Simulation summary

r²SCAN+rVV10 run on Zr2Te3 (C2/m) finished: average interband dielectric loss factor ε″ over the 800–2500 nm band = 22
r²SCAN run on HfTiN (C2/m) finished: average interband dielectric loss factor ε″ over the 800–2500 nm band = 24